1. Hf3NbSi6As2 [C2/m]: r2SCAN meta-GGA volume of the unit cell (Z = 4) 795.4 Å³
2. hexagonal InVC2 [P6_3mc, #186]: GGA-PBEsol volume of the unit cell 110.0 Å³, number of formula units Z 2
3. antifluorite K2OsBr6: DFT-LDA volume of the unit cell 981.4 Å³, number of atoms in the cell 36, volume per atom 27.26 Å³
4. orthorhombic La6AlSi2 [Immm, #71]: r2SCAN meta-GGA volume of the unit cell 1107 Å³, number of atoms in the cell 36
5. monoclinic Ba2As3 [P2_1/c, #14]: r2SCAN+rVV10 volume of the unit cell 1232 Å³, number of atoms in the cell 40
6. monoclinic Ti9Si5Te2 [P2_1/c, #14]: GGA-PBEsol volume of the unit cell (Z = 4) 1028 Å³, volume per atom 16.06 Å³
7. TiTaC2 [R-3m]: r2SCAN meta-GGA volume of the unit cell (hexagonal axes) 127.7 Å³, number of atoms in the cell 12, volume per atom 10.64 Å³
8. PbTc2O3F6 [P-3m1]: r2SCAN meta-GGA volume of the unit cell 205.6 Å³, number of formula units Z 1
9. trigonal Zn3STe2 [P-3m1, #164]: PET-OMAD-S (machine-learned potential) volume of the unit cell 121.5 Å³, number of atoms in the cell 6, volume per atom 20.26 Å³
10. orthorhombic LiZrNbN3 [Cmcm, #63]: GGA-PBEsol volume of the unit cell (Z = 4) 254.2 Å³
11. orthorhombic Ca6Pt5Ag [Cmmm, #65]: PET-OMat-S (machine-learned potential) volume of the unit cell 528.3 Å³, number of formula units Z 2
12. Cd2Zn3S2Te3 [R3m]: HSE06 hybrid DFT volume of the unit cell (hexagonal axes) 827.0 Å³, number of formula units Z 3
13. rhombohedral CrCl3: rev-vdW-DF2 volume of the unit cell (hexagonal axes) 524.0 Å³, number of atoms in the cell 24
14. C24H26N2O14Zn2 [P-1]: r2SCAN+rVV10 volume of the unit cell (Z = 1) 627.0 Å³
15. orthorhombic CsRbSnIBr5 [Imm2, #44]: GGA-PBEsol volume of the unit cell (18 atoms) 646.1 Å³
16. monoclinic Hg2MnF8 [C2/m, #12]: r2SCAN+U volume of the unit cell 294.1 Å³, number of formula units Z 2
17. trigonal MgYNi2Si2 [P-3m1, #164]: r2SCAN meta-GGA volume of the unit cell (Z = 1) 93.57 Å³
18. tetragonal MnCo2Mg3 [P4/mmm, #123]: r2SCAN meta-GGA volume of the unit cell (6 atoms) 96.05 Å³, volume per atom 16.01 Å³
19. orthorhombic BaSrBr2I2 [Imma, #74]: GGA-PBEsol volume of the unit cell 842.0 Å³, number of formula units Z 4, volume per atom 35.08 Å³
20. monoclinic Ca2FeSbO6 [P2_1/m, #11]: PBE+U volume of the unit cell 241.8 Å³, number of formula units Z 2, volume per atom 12.09 Å³
21. tetragonal Sr2PtGa3Al4 [P-4m2, #115]: r2SCAN meta-GGA volume of the unit cell (10 atoms) 206.2 Å³
22. hexagonal CsCdSb(SO4)3 [P6_3, #173]: GGA-PBEsol volume of the unit cell 597.6 Å³, number of atoms in the cell 36
23. monoclinic KSbO2 [C2/c, #15]: r2SCAN+rVV10 volume of the unit cell (Z = 4) 289.4 Å³, volume per atom 18.09 Å³
24. monoclinic HfSn3S4Te4 [C2, #5]: GGA-PBEsol volume of the unit cell 652.3 Å³, number of atoms in the cell 24